First-principles data

CoAlNi (P3m1) by DFT (PBEsol) -> volume of the unit cell 34.14 Å³, number of formula units Z 1
B2 PtZr by DFT (PBEsol) -> unit cell volume (Z = 1) 36.31 Å³
NbNiSi (niobium nickel silicide) (P4/nmm) by SCAN -> cell volume V 80.57 Å³, number of atoms in the cell 6
ordered Hf0.5Ti0.5O2 (I41/amd) by MACE-MPA-0+D3(BJ) (machine-learned potential) -> volume of the conventional unit cell 292.9 Å³, number of atoms in the cell 24
chalcopyrite CGSe by vdW-DF2 -> unit-cell volume 401.1 Å³, number of formula units Z 4
AgFe2Al3O8 (silver iron aluminum oxide) (R3m) by PBE+U -> cell volume V (hexagonal axes) 446.0 Å³, number of atoms in the cell 42
Rb3TlI4 (rubidium thallium iodide) (I4/mmm) by r²SCAN+rVV10 -> unit-cell volume 750.2 Å³, number of formula units Z 2
Hf3SiO8 (I-42m) by r2SCAN meta-GGA -> unit cell volume 253.4 Å³, number of formula units Z 2
Re7CN2 (P3m1) by r2SCAN meta-GGA -> unit cell volume 117.8 Å³, number of atoms in the cell 10, volume per atom 11.78 Å³
intermetallic IrCuAl (P3m1) by AM05 -> unit-cell volume (3 atoms) 40.10 Å³, volume per atom 13.37 Å³
Li2Sr2PBi (P-6m2) by HSE06 hybrid DFT -> conventional cell volume (6 atoms) 154.4 Å³
PbSe (lead monoselenide) (R-3m) by r²SCAN+rVV10 -> unit cell volume (hexagonal axes) 380.8 Å³, number of formula units Z 6
ordered Sr0.5Ca0.5Mg2 (P63mc) by DFT (PBEsol) -> volume of the conventional unit cell (12 atoms) 348.0 Å³, volume per atom 29.00 Å³
C14 HfMn2 (P63/mmc) by PBE0 -> cell volume (Z = 4) 218.2 Å³
LiTlTiF6 (lithium thallium titanium fluoride) (P312) by PET-OMat-S (machine-learned potential) -> unit cell volume 149.5 Å³, number of atoms in the cell 9
Ca7UP2 (calcium uranium phosphide) (R-3m) by r2SCAN meta-GGA -> cell volume (hexagonal axes) 1094 Å³, number of formula units Z 3, volume per atom 36.48 Å³
Cd4MnS5 (cadmium manganese sulfide) (R3m) by DFT-LDA -> volume of the unit cell (hexagonal axes, Z = 3) 695.0 Å³, volume per atom 23.17 Å³
LaNiO3 (Imma) by r²SCAN+U -> cell volume V (Z = 4) 227.6 Å³, volume per atom 11.38 Å³
Li2SnSe3 (Cc) by r2SCAN meta-GGA -> conventional cell volume 618.0 Å³, number of formula units Z 4
CaHfRh4Si4 (calcium hafnium rhodium silicide) (P4/mmm) by r2SCAN meta-GGA -> unit cell volume (Z = 1) 157.5 Å³
intermetallic TaCo5Al4 (P4/mmm) by r2SCAN meta-GGA -> volume of the unit cell (10 atoms) 117.5 Å³
CsInBr2 (R-3m) by B1WC -> volume of the conventional unit cell (hexagonal axes, 12 atoms) 484.6 Å³
ordered Mg0.4Cd0.6Se (R-3m) by HSE06 hybrid DFT -> unit cell volume (hexagonal axes, 30 atoms) 659.8 Å³, volume per atom 21.99 Å³
Mg2TeS (P-4m2) by vdW-DF3-opt2 -> volume of the conventional unit cell 111.1 Å³, number of atoms in the cell 4